Calculated properties

Task: estimate the r2SCAN+rVV10 result for the (100) surface plane of C4NiSc3 in Immm (6.8-Å-thick slab).
Answer: electronic DOS in a window of about ±0.2 eV centered on the Fermi energy 0.557 states/eV per atom

Q: What does PBEsol give for Cu2MnPd4Pt2 in Imm2?
A: The electronic DOS in a window of about ±0.2 eV centered on the Fermi energy is 0.715 states/eV per atom, the spin polarization near the Fermi level is 12.49 % and the maximum spin magnetic moment on a single atom is 3.624 μB.

Task: estimate the PBEsol result for ScTiPd6 in P4/mmm (remark: doubtful).
Answer: electronic DOS in a window of about ±0.2 eV centered on the Fermi energy 0.535 states/eV per atom

Task: estimate the r2SCAN result for CoFePd6 in P4/mmm (ε_biax = -0.75% in the (001) plane).
Answer: electronic DOS in a window of about ±0.2 eV centered on the Fermi energy 0.695 states/eV per atom, spin polarization near the Fermi level -50.67 %, maximum spin magnetic moment on a single atom 3.585 μB, element-resolved orbital moment for the most magnetic element 0.053 μB, elastic strain energy 1.054 meV per atom and mean biaxial stress (tension positive) -1.580 GPa

Task: estimate the r2SCAN result for AlSc6Sn in P4/mmm.
Answer: electronic DOS in a window of about ±0.2 eV centered on the Fermi energy 1.725 states/eV per atom

Q: What does r2SCAN give for PdPtZnZr in Imm2?
A: The electronic DOS in a window of about ±0.2 eV centered on the Fermi energy is 0.547 states/eV per atom and the mean Fermi speed is 5.209 10⁵ m/s.

Task: estimate the LDA result for Ag2CoCu2 in I4/mmm (ε_biax = -1% in the (001) plane).
Answer: electronic DOS in a window of about ±0.2 eV centered on the Fermi energy 0.786 states/eV per atom, spin polarization near the Fermi level -64.35 %, maximum spin magnetic moment on a single atom 1.395 μB, element-resolved orbital moment for the most magnetic element 0.109 μB, elastic strain energy 0.614 meV per atom and mean biaxial stress (tension positive) -0.884 GPa

Q: What does r2SCAN give for AuCu3Sn4 in P-3m1 (under uniaxial strain of +0.5% in the [11-20] direction)?
A: The electronic DOS in a window of about ±0.2 eV centered on the Fermi energy is 0.312 states/eV per atom, the elastic strain energy is 0.047 meV per atom and the uniaxial stress (+ tensile, − compressive) is 0.266 GPa.